Computed values

r2SCAN+D3(BJ) run on ordered MoS₀.₅Se₁.₅ [Pmn2₁, No. 31], freestanding sheet, 2L finished: cleaving energy = 0.46 J/m2
PBE+D3(BJ) run on Bi2InSb3Te9 [Cm], sheet, 2 layers finished: cleaving energy = 0.46 J/m2
PBE+D3(BJ) run on Sb₂Te₃ [R3̄m, No. 166], freestanding sheet, 1-layer-thick film finished: cleaving energy = 0.49 J/m2
PET-OMAD-S+D3(BJ) (machine-learned potential) run on Sc₂SeTe₂ [R3m, No. 160], freestanding sheet, 1-layer-thick film finished: cleaving energy = 0.65 J/m2
DFT (LDA) run on 4H-SnS₂, freestanding sheet, 4L finished: cleaving energy = 0.17 J/m2
PBE+D3(BJ) run on BiSb₃SeTe₅ [Cm, No. 8], freestanding sheet, 2L finished: cleaving energy = 0.46 J/m2
vdW-DF-cx run on PbBrI [R3m, No. 160], freestanding sheet, 3L finished: cleaving energy = 0.26 J/m2
PBE+D3(BJ) run on TaNbWSe₄S₂ [Cm, No. 8], freestanding sheet, 2L finished: cleaving energy = 0.60 J/m2
rev-vdW-DF2 run on ordered GeS₀.₅Se₀.₅ [P2₁/m, No. 11], freestanding sheet, 1-layer-thick film (remark: doubtful) finished: cleaving energy = 0.49 J/m2
rev-vdW-DF2 run on PbO [Pmn2₁, No. 31], freestanding sheet, 4L finished: cleaving energy = 0.28 J/m2
PBE+D3(BJ) run on BiSbSe2Te [R3m], sheet, 1 layer finished: cleaving energy = 0.45 J/m2
MACE-MPA-0+D3(BJ) (machine-learned potential) run on Li₂ReCl₆ [R3̄, No. 148], freestanding sheet, 2L finished: cleaving energy = 0.20 J/m2